Computed values

According to r2SCAN, Cu7Zn4Al (P-1) has an avg. Bader vol. (Cu) of 13.0 Å³, an avg. Bader vol. (Zn) of 12.4 Å³ and an avg. Bader vol. (Al) of 7.7 Å³.

At the r2SCAN+rVV10 level, C<sub>12</sub>H<sub>10</sub>Br<sub>2</sub> (#15) shows an avg. Bader vol. (C) of 10.0 Å³, an avg. Bader vol. (H) of 6.3 Å³ and an avg. Bader vol. (Br) of 33.3 Å³.

At the r2SCAN level, LiTaSeS (#186) shows an avg. Bader vol. (Li) of 3.5 Å³, an avg. Bader vol. (Ta) of 14.2 Å³, an avg. Bader vol. (Se) of 25.9 Å³ and an avg. Bader vol. (S) of 23.7 Å³.

At the r2SCAN level, CsSiF<sub>5</sub> (#44) shows an avg. Bader vol. (Cs) of 37.1 Å³, an avg. Bader vol. (Si) of 2.6 Å³ and an avg. Bader vol. (F) of 17.0 Å³.

According to r2SCAN, TiVRhIn (#216) has an avg. Bader vol. (Ti) of 10.9 Å³, an avg. Bader vol. (V) of 13.2 Å³, an avg. Bader vol. (Rh) of 22.0 Å³ and an avg. Bader vol. (In) of 18.0 Å³.

According to r2SCAN+rVV10, SrTcBr<sub>6</sub> (#12) has an avg. Bader vol. (Sr) of 20.0 Å³, an avg. Bader vol. (Tc) of 13.8 Å³ and an avg. Bader vol. (Br) of 36.4 Å³.

At the r2SCAN+U level, Ag<sub>3</sub>Fe(AsO<sub>4</sub>)<sub>2</sub> (#12) shows an avg. Bader vol. (Ag) of 18.4 Å³, an avg. Bader vol. (Fe) of 7.6 Å³, an avg. Bader vol. (As) of 7.4 Å³ and an avg. Bader vol. (O) of 12.7 Å³.

According to r2SCAN, PrPdSn (Pnma) has an avg. Bader vol. (Pr) of 21.6 Å³, an avg. Bader vol. (Pd) of 24.2 Å³ and an avg. Bader vol. (Sn) of 25.9 Å³.

According to r2SCAN, TiNbMoAl (#216) has an avg. Bader vol. (Ti) of 10.9 Å³, an avg. Bader vol. (Nb) of 17.6 Å³, an avg. Bader vol. (Mo) of 21.5 Å³ and an avg. Bader vol. (Al) of 15.5 Å³.

At the r2SCAN+rVV10 level, C4H6FN3Zn (I-42d) shows an avg. Bader vol. (Zn) of 10.2 Å³, an avg. Bader vol. (C) of 8.5 Å³, an avg. Bader vol. (N) of 12.6 Å³, an avg. Bader vol. (H) of 6.3 Å³ and an avg. Bader vol. (F) of 15.2 Å³.

According to r2SCAN, MgRhGe (#129) has an avg. Bader vol. (Mg) of 6.4 Å³, an avg. Bader vol. (Rh) of 19.4 Å³ and an avg. Bader vol. (Ge) of 25.0 Å³.

At the r2SCAN level, Cu<sub>2</sub>Zn<sub>6</sub>Al (#12) shows an avg. Bader vol. (Cu) of 14.4 Å³, an avg. Bader vol. (Zn) of 13.8 Å³ and an avg. Bader vol. (Al) of 10.3 Å³.